{"formula": "RuGaAl", "sg": "Fdd2", "case": "gap: HSE06, wavelength: 430, period: 100, width: 30, height: 150", "xc": "r2SCAN with the gap of HSE06, with independent particles", "refractive index n of the film at 430 nm": 3.88, "film extinction coefficient at 430 nm": 2.13}